DFT results

With r²SCAN+U, we obtain for CoO$_{10}$P$_{2}$V$_{2}$ (space group P2$_{1}$/c) a dE_g/dP of -23.9 meV/GPa, a theoretical ∂E$_{g}$/∂(ln V) of 2.11 eV, a theoretical hydrostatic deformation potential of the lowest direct gap (dE/d ln V) of 2.13 eV, a slope of ln(magnetic moment) vs. ln(volume) of 0.13 and a bulk modulus of 88.0 GPa. Calculations on Cl$_{3}$La$_{3}$O$_{7}$Si$_{2}$ (space group P2$_{1}$) with r2SCAN yield a dE_g/dP of 44.6 meV/GPa, a theoretical ∂E$_{g}$/∂(ln V) of -3.79 eV, a theoretical hydrostatic deformation potential of the lowest direct gap (dE/d ln V) of -3.81 eV and a bulk modulus of 85.0 GPa. Calculations on ZnIr2S4 (space group Fd-3m) with r2SCAN yield a dE_g/dP of 6.0 meV/GPa, a theoretical ∂E$_{g}$/∂(ln V) of -0.73 eV, a theoretical hydrostatic deformation potential of the lowest direct gap (dE/d ln V) of -0.59 eV and a bulk modulus of 122 GPa. Calculations on C$_{10}$H$_{12}$I$_{4}$N$_{2}$Pb (space group P2$_{1}$/c) with r²SCAN+rVV10 yield a dE_g/dP of -152 meV/GPa, a theoretical ∂E$_{g}$/∂(ln V) of 2.32 eV, a theoretical hydrostatic deformation potential of the lowest direct gap (dE/d ln V) of 2.32 eV and a bulk modulus of 15.3 GPa. With r²SCAN+rVV10, we obtain for C$_{26}$H$_{24}$N$_{2}$O$_{4}$ (space group P-1) a dE_g/dP of -170 meV/GPa, a theoretical ∂E$_{g}$/∂(ln V) of 2.00 eV, a theoretical hydrostatic deformation potential of the lowest direct gap (dE/d ln V) of 2.00 eV and a bulk modulus of 11.8 GPa. With r²SCAN+rVV10, we obtain for Al$_{2}$SbSe$_{4}$ (space group P4/nnc) a dE_g/dP of 51.2 meV/GPa, a theoretical ∂E$_{g}$/∂(ln V) of -1.30 eV and a bulk modulus of 25.5 GPa. With r2SCAN, we obtain for AlB$_{6}$BiO$_{18}$Sr$_{6}$ (space group R-3) a dE_g/dP of 9.6 meV/GPa, a theoretical ∂E$_{g}$/∂(ln V) of -0.84 eV, a theoretical hydrostatic deformation potential of the lowest direct gap (dE/d ln V) of -1.69 eV and a bulk modulus of 87.3 GPa. Calculations on CsLuP2O7 (space group P21/c) with r2SCAN yield a dE_g/dP of 88.1 meV/GPa, a theoretical ∂E$_{g}$/∂(ln V) of -3.88 eV, a theoretical hydrostatic deformation potential of the lowest direct gap (dE/d ln V) of -5.25 eV and a bulk modulus of 44.0 GPa. Calculations on CsK2AuO2 (space group Pnma) with r2SCAN yield a dE_g/dP of 49.1 meV/GPa, a theoretical ∂E$_{g}$/∂(ln V) of -1.40 eV, a theoretical hydrostatic deformation potential of the lowest direct gap (dE/d ln V) of -1.49 eV and a bulk modulus of 28.6 GPa. Calculations on C$_{18}$H$_{17}$Cl$_{2}$NO$_{5}$ (space group P1) with r²SCAN+rVV10 yield a dE_g/dP of -218 meV/GPa, a theoretical ∂E$_{g}$/∂(ln V) of 2.49 eV, a theoretical hydrostatic deformation potential of the lowest direct gap (dE/d ln V) of 2.49 eV and a bulk modulus of 11.4 GPa. Calculations on K$_{3}$NbO$_{8}$ (space group I-42m) with r2SCAN yield a dE_g/dP of 9.7 meV/GPa, a theoretical ∂E$_{g}$/∂(ln V) of -0.35 eV, a theoretical hydrostatic deformation potential of the lowest direct gap (dE/d ln V) of -0.65 eV and a bulk modulus of 36.7 GPa. Calculations on MgV2O4 (space group P1) with r²SCAN+U yield a dE_g/dP of -6.4 meV/GPa, a theoretical ∂E$_{g}$/∂(ln V) of 1.13 eV, a theoretical hydrostatic deformation potential of the lowest direct gap (dE/d ln V) of 1.07 eV, a slope of ln(magnetic moment) vs. ln(volume) of 0.23 and a bulk modulus of 177 GPa. Calculations on beta-O$_{2}$Te with r²SCAN+rVV10 yield a dE_g/dP of -51.5 meV/GPa, a theoretical ∂E$_{g}$/∂(ln V) of 1.84 eV, a theoretical hydrostatic deformation potential of the lowest direct gap (dE/d ln V) of 1.84 eV and a bulk modulus of 35.8 GPa. When it is measured, the bulk modulus is 51.3 GPa (orthorhombic). Calculations on Cu$_{2}$C$_{3}$N$_{3}$H$_{3}$I$_{2}$ (space group Cmc2$_{1}$) with r2SCAN yield a dE_g/dP of 20.6 meV/GPa, a theoretical ∂E$_{g}$/∂(ln V) of -0.34 eV, a theoretical hydrostatic deformation potential of the lowest direct gap (dE/d ln V) of -0.72 eV and a bulk modulus of 16.7 GPa. With r2SCAN, we obtain for FeGa$_{3}$ (space group P4$_{2}$/mnm) a dE_g/dP of -14.0 meV/GPa, a theoretical ∂E$_{g}$/∂(ln V) of 1.64 eV, a theoretical hydrostatic deformation potential of the lowest direct gap (dE/d ln V) of 0.58 eV and a bulk modulus of 117 GPa. With r²SCAN+rVV10, we obtain for Na$_{2}$Te (space group Fm-3m) a dE_g/dP of 136 meV/GPa, a theoretical ∂E$_{g}$/∂(ln V) of -2.93 eV, a theoretical hydrostatic deformation potential of the lowest direct gap (dE/d ln V) of -2.93 eV and a bulk modulus of 21.6 GPa.